First-principles data

FePt6Zn (P4/mmm)
functional: r²SCAN
unit cell volume: 117.7 Å³
number of formula units Z: 1

Ta2NbN3 (P-6)
functional: GGA-PBEsol
cell volume V (6 atoms): 67.50 Å³

AlSc<sub>3</sub>Li<sub>4</sub>Se<sub>8</sub> (R-3m, No. 166)
functional: r²SCAN
cell volume V (hexagonal axes, 48 atoms): 970.1 Å³

In<sub>2</sub>LaSbTe<sub>6</sub> (Pm, No. 6)
functional: LDA
unit-cell volume (Z = 1): 349.8 Å³

Ga<sub>4</sub>AlP<sub>2</sub>BiSb<sub>2</sub> (Cm, No. 8)
functional: HSE12s
cell volume V: 512.1 Å³
number of formula units Z: 2

AlIn<sub>4</sub>Ti<sub>5</sub> (P4/mmm, No. 123)
functional: r²SCAN
unit-cell volume (10 atoms): 183.9 Å³
volume per atom: 18.39 Å³

Re3N (P-6m2)
functional: vdW-DF3-opt2
cell volume V: 49.04 Å³
number of formula units Z: 1

Mn<sub>6</sub>N (C2/m, No. 12)
functional: r²SCAN
volume of the unit cell (14 atoms): 184.4 Å³

Al<sub>3</sub>Ru<sub>2</sub>Cr<sub>2</sub>B<sub>2</sub> (P4/mmm, No. 123)
functional: GGA-PBE
volume of the conventional unit cell (18 atoms): 211.3 Å³

lanthanum ferrite (R-3c, No. 167)
functional: GGA-PBEsol
volume of the conventional unit cell (hexagonal axes, 30 atoms): 334.5 Å³

Co<sub>3</sub>Mg<sub>3</sub>Sc<sub>2</sub> (P-3m1, No. 164)
functional: r²SCAN
volume of the unit cell (Z = 10): 1395 Å³

CuCdSi<sub>2</sub>P<sub>4</sub> (I-4, No. 82)
functional: MS1
volume of the unit cell (Z = 2): 312.5 Å³
volume per atom: 19.53 Å³